Within RPA@r2SCAN, TiTe in P-6m2 is found to have a formation energy of -0.74 eV/atom.
Mo₃Se₄Te₂ in P3m1 (pressure: 3 GPa) was studied in rev-vdW-DF2, where its calculated band gap equals 0.42 eV.
Pt2AuIn4 in R-3m was studied in DFT (r2SCAN), where its wavelength (dip in reflectance) equals 450 nm and its reflectance (dip in reflectance) equals 52 %.
P63/mmc Re(10-11) on P42/mbc SeO2(100) was studied in r2SCAN+rVV10 (remark: this method failed a lab check: work of separation), where its work of separation equals 3.82 J/m².
LiCaTa2O6F in Imma was studied in hybrid DFT (HSE06), where its calculated band gap equals 5.35 eV.
Diffusion of interstitial yttrium in Y₂Mn₂O₇ in Fd-3m (ion charge: 3, path: the easiest) was studied in r2SCAN+U on a learned potential's paths, where its migration barrier equals 4.72 eV.
Within r2SCAN+rVV10, Ba₂Bi₃ in Immm is found to have an elastic constant (C44) of 14.3 GPa, an elastic constant (C55) of 24.8 GPa and an elastic constant (C66) of 17.4 GPa.
Within rVV10, solid hydrogen peroxide (HO) is found to have a lowest optical phonon at the zone centre (negative if imaginary) of 99.67 cm⁻¹.